DFT results

ZrNbGe2Sb2 (P4mm) by r²SCAN -> field gradient Vzz (Zr) -2.39 ×10²¹ V/m², field gradient's asymmetry (Zr) 0.00, quadrupole coupling size (Zr) 10.2 MHz, highest NQR line (Zr) 3.05 MHz, field gradient Vzz (Nb) -5.93 ×10²¹ V/m², field gradient's asymmetry (Nb) 0.00
monoclinic Ba7Ir6O19 (C2/m) by r²SCAN -> bulk over shear modulus 2.36, longitudinal sound speed 4.51 km/s, transverse sound speed 2.35 km/s, mean sound speed 2.62 km/s, Debye temperature 320 K, minimum lattice thermal conductivity 0.86 W/(m K)
triclinic Cu3Ag3O2 (P1) by PBEsol -> longitudinal speed of sound in a polycrystal 4.445 km/s, transverse speed of sound in a polycrystal 1.926 km/s, elastic Debye temperature 277.7 K
Fd-3m Ca2Nb2O7(110) on I-42d CuGaS2(110) by r2SCAN+rVV10 -> work of separation 0.696 J/m², shortest distance across 1.89 Å, interface dipole -1.01 eV
trigonal BaMnRuO6 (P312) by r2SCAN+U shifted to the HSE06 gap -> refractive index at long wavelengths 2.75, electronic permittivity 7.54, refractive index at 589 nm 1.77, birefringence at long wavelengths 0.675, birefringence at 589 nm 0.694, onset of direct absorption at 1 per μm 1.36 eV
orthorhombic La3AlSe6 (Cmc21) by r2SCAN+rVV10 -> mean electron effective mass 0.96 m_e
rhombohedral ordered Zr0.5Hf0.5C (R3m) by r²SCAN -> lowest optical phonon at the zone centre (negative if imaginary) 60.09 cm⁻¹
monoclinic BaSe3 (Pc), at 300 K by r2SCAN+rVV10 -> median free path (heat carriers) 4.6 nm, median speed (heat carriers) 1.3 km/s, median lifetime (heat carriers) 3.4 ps
rhombohedral Bi2Se3 (R-3m) by r2SCAN+rVV10 -> thermal pressure at 300 K (a) 1.8 MPa/K, thermal pressure at 300 K (b) 1.8 MPa/K, thermal pressure at 300 K (c) 1.1 MPa/K
rhombohedral Ca2La2Zn3 (R-3m) by r²SCAN -> net magnetic moment 0.0 μB/atom
monoclinic BP4S3Br3 (P21/m) by HSE06 -> theoretical band gap 3.5 eV
monoclinic Na5GaGe2 (P21/m), hole carriers by HSE06+SOC -> highest power factor over relaxation time (300 K) 12 ×10¹⁰ W/(m K² s), highest power factor over relaxation time (600 K) 35 ×10¹⁰ W/(m K² s), highest power factor over relaxation time (900 K) 50 ×10¹⁰ W/(m K² s)